compound & symmetry & system & method & result & observed \\
\hline
SrAu2GeS4 & P-421c & - & r2SCAN+rVV10 & crystal density 6.18 g/cc; energy of cohesion 4.05 eV per atom & - \\
TlBi(AsO4)2 & Pm & - & r2SCAN+rVV10 & crystal density 7.05 g/cc; energy above the convex hull of competing phases 67 meV/atom; energy of cohesion 4.10 eV per atom & - \\
AsPrS & Pnma & no spin & DFT (PBE) & crystal density 5.87 g/cc; N(E_F) 0.01 per eV per atom & - \\
Be₂LaNi₂ & I4/mmm & - & DFT (r2SCAN) & crystal density 6.27 g/cc; energy of cohesion 4.32 eV per atom; N(E_F) 0.556 per eV per atom & - \\
L21 Fe₂SnTi & - & - & DFT (r2SCAN) & crystal density 8.01 g/cc; energy of cohesion 4.43 eV per atom; N(E_F) 0.552 per eV per atom & - \\
Br₄Hf₃S₂Te₂ & P2/m & - & r2SCAN+rVV10 & crystal density 6.12 g/cc; energy above the convex hull of competing phases 23 meV/atom; energy of cohesion 4.83 eV per atom & - \\
niobium monohydride & Cccm & - & DFT (r2SCAN) & crystal density 7.51 g/cc; energy of cohesion 4.66 eV per atom; N(E_F) 0.25 per eV per atom & NbH (phase not stated): density = 7.6 g/cm³ \\
Li2IrPt & P-6m2 & - & DFT (r2SCAN) & crystal density 12.44 g/cc; energy above the convex hull of competing phases 9 meV/atom; energy of cohesion 4.43 eV per atom; N(E_F) 0.50 per eV per atom & - \\
TiO(SO4) & Cmcm & - & r2SCAN+D3 & crystal density 2.75 g/cc & TiO(SO4) (phase not stated): density = 2.96 g/cm³ \\
ScCrO4 & I41/a & - & DFT (r2SCAN) & crystal density 4.30 g/cc; energy of cohesion 5.83 eV per atom; N(E_F) 0.09 per eV per atom & - \\
Br₂F₂Nb & I4/mmm & - & rev-vdW-DF2 & crystal density 3.85 g/cc; energy above the convex hull of competing phases 128 meV/atom; N(E_F) 0.90 per eV per atom & - \\
Li2CaMgC4N2 & Cm & no spin & DFT (r2SCAN) & crystal density 2.20 g/cc; energy of cohesion 5.11 eV per atom & - \\
BiLi₃S₃ & P4/nmm & - & r2SCAN+rVV10 & crystal density 3.96 g/cc; energy of cohesion 3.48 eV per atom & - \\
SrCaPb & P-62m & - & DFT (r2SCAN) & crystal density 5.17 g/cc; energy above the convex hull of competing phases 31 meV/atom; energy of cohesion 2.96 eV per atom & - \\
Pb₂Rb₂S₃ & C2/m & - & DFT (PBE) & crystal density 4.31 g/cc; energy of cohesion 3.12 eV per atom & - \\
lead(II) sulfide & Cmcm & - & DFT (PBE) & crystal density 7.21 g/cc; energy above the convex hull of competing phases 38 meV/atom; energy of cohesion 3.51 eV per atom & PbS (Fm-3m): density = 7.57 g/cm³ (295.55 K, synthetic), cohesive energy = 570 kJ/mol (heats of formation) \\
α-TiNBr & Pmmn & - & r2SCAN+rVV10 & crystal density 4.31 g/cc; energy of cohesion 5.37 eV per atom & - \\
CsCuMgS₂ & I4̄m2 & - & DFT (r2SCAN) & crystal density 3.99 g/cc; energy above the convex hull of competing phases 8 meV/atom; energy of cohesion 3.65 eV per atom & - \\
Cs2HfCl6 & Fm-3m & - & r2SCAN+rVV10 & crystal density 4.00 g/cc; energy above the convex hull of competing phases -76 meV/atom; energy of cohesion 4.20 eV per atom & density = 3.9 g/cm³ (single crystal) \\
KAu2Zn3 & P6/mmm & - & DFT (r2SCAN) & crystal density 8.59 g/cc; energy of cohesion 2.25 eV per atom; N(E_F) 0.229 per eV per atom & - \\
beta-selenium dioxide & - & - & r2SCAN+rVV10 & crystal density 4.41 g/cc; energy of cohesion 3.55 eV per atom & SeO2 (selenolite, tetragonal, P42/mbc): density = 4.161 g/cm³ (299 K, X-ray diffraction) \\
Cs2PoI6 & Fm-3m & - & r2SCAN+rVV10 & crystal density 5.01 g/cc; energy above the convex hull of competing phases -84 meV/atom; energy of cohesion 2.43 eV per atom & - \\
technetium mononitride & P6₃mc & no spin & DFT (r2SCAN) & crystal density 8.43 g/cc; energy of cohesion 5.52 eV per atom; N(E_F) 0.61 per eV per atom & - \\
CaHNiSi & Pnma & - & r2SCAN+rVV10 & crystal density 3.67 g/cc; energy above the convex hull of competing phases 160 meV/atom; energy of cohesion 4.08 eV per atom; N(E_F) 0.38 per eV per atom & - \\